First-principles data

[DFT-r2SCAN] Ca5 Ge5 Si2 in C2/m: plasma frequency = 2.93 eV, root-mean-square Fermi velocity = 4.48 ×10⁵ m/s, ρ0 × λ = 27.7 ×10⁻¹⁶ Ω m², minimum unscreened plasma frequency = 1.89 eV, largest principal value of ωp = 3.35 eV, resistivity × MFP along the best axis = 21.1 ×10⁻¹⁶ Ω m²
[DFT-r2SCAN] Ag1 In2 Mg4 Sr1 in R-3m: plasma frequency = 3.99 eV, root-mean-square Fermi velocity = 7.49 ×10⁵ m/s, ρ0 × λ = 24.6 ×10⁻¹⁶ Ω m², minimum unscreened plasma frequency = 3.79 eV, largest principal value of ωp = 4.08 eV, resistivity × MFP along the best axis = 23.4 ×10⁻¹⁶ Ω m²
[DFT-r2SCAN] La4 Mg3 Ni2 in P2/m: plasma frequency = 2.72 eV, root-mean-square Fermi velocity = 2.84 ×10⁵ m/s, ρ0 × λ = 21.1 ×10⁻¹⁶ Ω m², minimum unscreened plasma frequency = 2.54 eV, largest principal value of ωp = 2.90 eV, resistivity × MFP along the best axis = 18.9 ×10⁻¹⁶ Ω m²
[DFT-r2SCAN] Pd5 Pt2 Zn2 in Cc: plasma frequency = 2.16 eV, root-mean-square Fermi velocity = 1.61 ×10⁵ m/s, ρ0 × λ = 20.3 ×10⁻¹⁶ Ω m², minimum unscreened plasma frequency = 1.81 eV, largest principal value of ωp = 2.41 eV, resistivity × MFP along the best axis = 17.3 ×10⁻¹⁶ Ω m²
[r2SCAN+rVV10] NaCl-type plutonium monobismuthide: plasma frequency = 1.36 eV, root-mean-square Fermi velocity = 2.13 ×10⁵ m/s, ρ0 × λ = 98.0 ×10⁻¹⁶ Ω m²
[DFT-r2SCAN] Rh1 Sb1 Ta6 in Pm-3: plasma frequency = 2.54 eV, root-mean-square Fermi velocity = 2.00 ×10⁵ m/s, ρ0 × λ = 18.3 ×10⁻¹⁶ Ω m²
[DFT-r2SCAN] triiron boride in Cmcm: plasma frequency = 4.95 eV, root-mean-square Fermi velocity = 4.97 ×10⁵ m/s, ρ0 × λ = 11.5 ×10⁻¹⁶ Ω m², minimum unscreened plasma frequency = 4.88 eV, largest principal value of ωp = 5.06 eV, resistivity × MFP along the best axis = 10.7 ×10⁻¹⁶ Ω m²
[DFT-r2SCAN] SrNiZnGa in R3m: plasma frequency = 5.02 eV, root-mean-square Fermi velocity = 6.67 ×10⁵ m/s, ρ0 × λ = 14.1 ×10⁻¹⁶ Ω m², minimum unscreened plasma frequency = 2.63 eV, largest principal value of ωp = 5.86 eV, resistivity × MFP along the best axis = 10.8 ×10⁻¹⁶ Ω m²
[DFT-r2SCAN] Ag1 Y3 Zn1 in Cmcm: plasma frequency = 2.29 eV, root-mean-square Fermi velocity = 2.63 ×10⁵ m/s, ρ0 × λ = 26.8 ×10⁻¹⁶ Ω m², minimum unscreened plasma frequency = 1.74 eV, largest principal value of ωp = 2.56 eV, resistivity × MFP along the best axis = 22.9 ×10⁻¹⁶ Ω m²
[DFT-r2SCAN] Zn5Ga6 in C2/m: plasma frequency = 6.07 eV, root-mean-square Fermi velocity = 10.1 ×10⁵ m/s, ρ0 × λ = 14.4 ×10⁻¹⁶ Ω m², minimum unscreened plasma frequency = 5.31 eV, largest principal value of ωp = 6.63 eV, resistivity × MFP along the best axis = 12.2 ×10⁻¹⁶ Ω m²
[DFT-r2SCAN] La6 Zn5 in Immm: plasma frequency = 2.90 eV, root-mean-square Fermi velocity = 2.96 ×10⁵ m/s, ρ0 × λ = 18.8 ×10⁻¹⁶ Ω m², minimum unscreened plasma frequency = 2.72 eV, largest principal value of ωp = 3.00 eV, resistivity × MFP along the best axis = 17.8 ×10⁻¹⁶ Ω m²
[DFT-r2SCAN] In4 Sr5 in C2/m: plasma frequency = 2.18 eV, root-mean-square Fermi velocity = 3.09 ×10⁵ m/s, ρ0 × λ = 34.6 ×10⁻¹⁶ Ω m², minimum unscreened plasma frequency = 1.56 eV, largest principal value of ωp = 2.79 eV, resistivity × MFP along the best axis = 21.7 ×10⁻¹⁶ Ω m²